Simulation summary

Ta2Ru (I4/mmm) by PET-MAD-S 1.6 (machine-learned potential) => lowest zone-center optical phonon frequency (negative if imaginary) 151.4 1/cm
AgZn2AlS4 (I-42m), lattice parameters set to NaZn2AlS4 values by r²SCAN => lowest zone-center optical phonon frequency (negative if imaginary) 59.41 1/cm, direction-averaged optical dielectric constant 5.391, n∞ (orientational average) 2.322, optical birefringence (extraordinary minus ordinary) -0.070
MgRuAl (Pmmm) by r²SCAN => lowest zone-center optical phonon frequency (negative if imaginary) 160.2 1/cm
Mg2Zn3Al (R-3m), under biaxial strain of +1.6% in the (0001) plane by HSE06 => lowest zone-center optical phonon frequency (negative if imaginary) 67.29 1/cm
PbGeSi6 (R3m) by PBEsol => lowest zone-center optical phonon frequency (negative if imaginary) 61.67 1/cm, κl,avg (300 K) 21.54 W/(m·K), κph(300 K) perpendicular to the c axis 20.96 W/(m·K), lattice thermal conductivity parallel to c (300 K) 22.70 W/(m·K), average lattice thermal conductivity of the isotopically pure crystal at 300 K 22.42 W/(m·K)
SrPb2O2I2 (C2/m), under biaxial strain of +1% in the (001) plane by r2SCAN+rVV10 => lowest zone-center optical phonon frequency (negative if imaginary) 39.13 1/cm
ZrAgAl2 (P4/mmm) by PET-MAD-S 1.6 (machine-learned potential) => lowest zone-center optical phonon frequency (negative if imaginary) 101.9 1/cm
Zn5S2Se2Te (R3m), +1.5% biaxial strain in the (10-10) plane by PBEsol => lowest zone-center optical phonon frequency (negative if imaginary) 34.58 1/cm
KNa2POS3 (Cm) by PBEsol => lowest zone-center optical phonon frequency (negative if imaginary) 75.38 1/cm, direction-averaged optical dielectric constant 3.487, n∞ (orientational average) 1.867
NaLiTeO4 (I-4), +2.4% uniaxial strain parallel to [110] by B3LYP => lowest zone-center optical phonon frequency (negative if imaginary) 143.6 1/cm
Ba7Sb3N2 (I4/mmm) by PET-MAD-S 1.6 (machine-learned potential) => lowest zone-center optical phonon frequency (negative if imaginary) -115.8 1/cm
ZrSnSSe3 (P3m1), P = 0.5 GPa by HSE06+D3 => lowest zone-center optical phonon frequency (negative if imaginary) 19.87 1/cm
ZnPdP (F-43m) by HSE12s => lowest zone-center optical phonon frequency (negative if imaginary) 96.54 1/cm
MgSc2SnO6 (P-3m1) by MACE-MPA-0+D3(BJ) (machine-learned potential) => lowest zone-center optical phonon frequency (negative if imaginary) 47.90 1/cm
AlSiP (P3m1), under biaxial strain of -3% in the (0001) plane by PBEsol => lowest zone-center optical phonon frequency (negative if imaginary) 85.32 1/cm, κl,avg (300 K) 65.92 W/(m·K), κph(300 K) perpendicular to the c axis 67.34 W/(m·K), lattice thermal conductivity parallel to c (300 K) 63.07 W/(m·K), average lattice thermal conductivity of the isotopically pure crystal at 300 K 66.56 W/(m·K)
Cd2Ge (Fm-3m) by LDA => lowest zone-center optical phonon frequency (negative if imaginary) 99.57 1/cm
Cs6OTe2 (P-3m1) by PBEsol+D4 => lowest zone-center optical phonon frequency (negative if imaginary) 20.99 1/cm, direction-averaged optical dielectric constant 4.728, n∞ (orientational average) 2.175, optical birefringence (extraordinary minus ordinary) 0.014
Ag8SF6 (R-3), under biaxial strain of +1.5% in the (10-10) plane by PET-MAD-S 1.6 (machine-learned potential) => lowest zone-center optical phonon frequency (negative if imaginary) 16.29 1/cm
In5P2AsSb2 (R3m) by PET-MAD-S 1.6 (machine-learned potential) => lowest zone-center optical phonon frequency (negative if imaginary) 28.87 1/cm, κl,avg (300 K) 10.58 W/(m·K), κph(300 K) perpendicular to the c axis 11.83 W/(m·K), average lattice thermal conductivity of the isotopically pure crystal at 300 K 10.62 W/(m·K)
MgAgF4 (I4/mcm) by r²SCAN => lowest zone-center optical phonon frequency (negative if imaginary) -54.44 1/cm
NbGa3 (I4/mmm) by r²SCAN => lowest zone-center optical phonon frequency (negative if imaginary) 85.98 1/cm
TiIr (Cmmm), -1.5% biaxial strain in the (001) plane by r²SCAN => lowest zone-center optical phonon frequency (negative if imaginary) 103.9 1/cm
Hg2Cd2S3Te (R3m) by PBEsol => lowest zone-center optical phonon frequency (negative if imaginary) 15.96 1/cm
Sr3SiO (Imma) by PET-OMAD-S (machine-learned potential) => lowest zone-center optical phonon frequency (negative if imaginary) 13.71 1/cm
K3ClBr2 (P-3m1), P = 0.5 GPa by PBEsol => lowest zone-center optical phonon frequency (negative if imaginary) 60.18 1/cm, direction-averaged optical dielectric constant 2.581, n∞ (orientational average) 1.607, optical birefringence (extraordinary minus ordinary) -0.003
Ca2H2O2ClBr (P3m1), on the lattice of Pb2H2O2ClBr by r²SCAN => lowest zone-center optical phonon frequency (negative if imaginary) 49.61 1/cm, direction-averaged optical dielectric constant 2.709, n∞ (orientational average) 1.646, optical birefringence (extraordinary minus ordinary) -0.021
CsNaIn2Br4 (P2/m) by MACE-MPA-0 (machine-learned potential) => lowest zone-center optical phonon frequency (negative if imaginary) -44.88 1/cm
Y4PSb3 (Cmmm), lattice parameters set to Sc4PSb3 values by PBEsol => lowest zone-center optical phonon frequency (negative if imaginary) 76.19 1/cm
Ca2ScNbO6 (R-3) by vdW-DF3-opt2 => lowest zone-center optical phonon frequency (negative if imaginary) -99.08 1/cm
BaSrNiGa (R3m), P = 2 GPa by PET-MAD-S 1.6 (machine-learned potential) => lowest zone-center optical phonon frequency (negative if imaginary) 49.26 1/cm
Cd3HgS2Se2 (R3m), under biaxial strain of +3% in the (10-10) plane by PBEsol => lowest zone-center optical phonon frequency (negative if imaginary) 24.69 1/cm
CuAl2-type In2Cu, sheared by +1.5% between the [001] and [100] axes by HSE06 => lowest zone-center optical phonon frequency (negative if imaginary) 68.36 1/cm